First-principles data

With HSEsol, we obtain for orthorhombic PdSe2 a cell volume (Z = 4) of 266.9 Å³ and a volume per atom of 22.24 Å³.

With DFT-r2SCAN, we obtain for Al2Hg3S6 (space group R3) a cell volume (hexagonal axes, Z = 3) of 810.1 Å³.

Calculations on In3Tl5Te4 (space group P3m1) with DFT-PBEsol yield a unit cell volume of 386.9 Å³, a number of atoms in the cell of 12 and a volume per atom of 32.24 Å³.

With DFT-r2SCAN, we obtain for B3 CaTe a volume of the conventional unit cell (Z = 4) of 356.5 Å³ and a volume per atom of 44.56 Å³.

With DFT (LDA), we obtain for SnGe2Si2 (space group Cm) a volume of the conventional unit cell of 466.2 Å³, a number of formula units Z of 4 and a volume per atom of 23.31 Å³.

Calculations on In3CdRh2 (space group Fmmm) with DFT-r2SCAN yield a unit cell volume (Z = 4) of 504.6 Å³ and a volume per atom of 21.03 Å³.

Calculations on Ca2Li2Br5Cl (space group P1) with DFT-PBEsol yield a cell volume V (10 atoms) of 262.4 Å³ and a volume per atom of 26.24 Å³.

With DFT-HSE06, we obtain for Ta2Sr4O9 (space group P-3m1) a cell volume (15 atoms) of 228.9 Å³.

Calculations on Co3Cu3S8 (space group R-3m) with DFT-r2SCAN yield a volume of the unit cell (hexagonal axes) of 644.3 Å³ and a number of atoms in the cell of 42.

Calculations on Hf2W2AlC3 (space group P-3m1) with DFT-PBE yield a unit cell volume (16 atoms) of 213.8 Å³.

Calculations on OsTiLaO6 (space group P312) with DFT-r2SCAN yield a unit-cell volume (Z = 1) of 120.4 Å³.

Calculations on Zr2PdIn (space group P4/mmm) with DFT (LDA) yield a conventional cell volume of 75.32 Å³ and a number of formula units Z of 1.

Calculations on trirutile Ta2MgO6 with HSEsol yield a volume of the unit cell of 201.2 Å³ and a number of atoms in the cell of 18.

Calculations on In3AlScYTe6 (space group C2) with PET-OMAD-S (machine-learned potential) yield a volume of the conventional unit cell of 709.3 Å³ and a number of formula units Z of 2.

Calculations on FeLiAs (space group P4/nmm) with SevenNet-l3i5 (machine-learned potential) (remark: doubtful: it relaxed to a cell whose proportions differ from the given one's by over 8%) yield a volume of the conventional unit cell of 90.63 Å³ and a number of atoms in the cell of 6.

Calculations on Co2BPSe6 (space group P-1) with r2SCAN+rVV10 yield a unit cell volume of 375.4 Å³ and a number of formula units Z of 2.